Computed values

| Compound | Symmetry | System | Functional | Result |
|---|---|---|---|---|
| TaP | I41md | -1% [001] uniaxial strain | r2SCAN+rVV10 | energy relative to the unstrained cell 1.051 meV/atom; uniaxial stress, positive in tension -2.401 GPa |
| Ti2TaVN2 | P4mm | -1.5% biaxial strain in the (100) plane, other dimensions held | PET-OMat-S (machine-learned potential) | energy relative to the unstrained cell 8.265 meV/atom; mean in-plane stress, positive in tension -7.342 GPa |
| Cu2TiSe2Te | Imm2 | (001)-plane biaxial strain: +3%, cell clamped out of plane | PBEsol | energy relative to the unstrained cell 15.97 meV/atom; mean in-plane stress, positive in tension 3.737 GPa |
| Na2CuAs | Cmcm | +2% uniaxial deformation along [001], cell otherwise fixed | SevenNet-l3i5 (machine-learned potential) | energy relative to the unstrained cell 1.256 meV/atom; uniaxial stress, positive in tension 0.912 GPa |
| tetragonal rutile SnO2 | - | -3.6% biaxial strain parallel to (100) | LDA | energy relative to the unstrained cell 26.45 meV/atom; mean in-plane stress, positive in tension -9.867 GPa |
| GaAl2N3 | P3m1 | +1% biaxial strain parallel to (0001) | r2SCAN | energy relative to the unstrained cell 3.115 meV/atom; mean in-plane stress, positive in tension 4.858 GPa |
| Si6GeC5 | P31m | +1.5% shear strain between [1-100] and [0001] | r2SCAN | energy relative to the unstrained cell 1.054 meV/atom; shear stress 1.913 GPa |
| ScSbO4 | Cmmm | +1.6% [010] uniaxial strain | r2SCAN | energy relative to the unstrained cell 2.463 meV/atom; uniaxial stress, positive in tension 4.424 GPa |